Simulation summary

According to HSE06+D3(BJ), AsS2 [P21] has a cell volume V of 505.2 Å³ and a number of atoms in the cell of 24.

According to r²SCAN, rock-salt BaS [Fm-3m] has a cell volume V (Z = 4) of 264.8 Å³.

At the GGA-PBEsol level, Pb2Bi2Te5 [Cm] shows a cell volume V of 627.0 Å³ and a number of formula units Z of 2.

According to PBE+D3, CeCu2Si2 [I4/mmm] has a cell volume V of 157.3 Å³ and a number of formula units Z of 2.

At the r²SCAN level, Gd7Ti5O20 [Pm] shows a cell volume V of 432.6 Å³ and a number of atoms in the cell of 32.

According to GGA-PBEsol, ScInGa2N4 [Pm] has a cell volume V of 104.0 Å³ and a number of formula units Z of 1.

At the LDA level, Li5Si [P-62m] shows a cell volume V (Z = 1) of 89.67 Å³.

At the r²SCAN level, scheelite-type BaMoO4 shows a cell volume V of 402.7 Å³, a number of atoms in the cell of 24 and a volume per atom of 16.78 Å³.

At the r²SCAN level, Cs2GeI4 [I4/mmm] shows a cell volume V (Z = 2) of 667.9 Å³.

According to rev-vdW-DF2, In2CaF4 [I4/mmm] has a cell volume V (14 atoms) of 243.5 Å³.

At the Stillinger-Weber (force field) level, CdZnSeTe [R3m] shows a cell volume V (hexagonal axes) of 334.0 Å³ and a number of atoms in the cell of 12.

At the LDA level, Mg2SSe [P3m1] shows a cell volume V of 94.45 Å³, a number of formula units Z of 1 and a volume per atom of 23.61 Å³.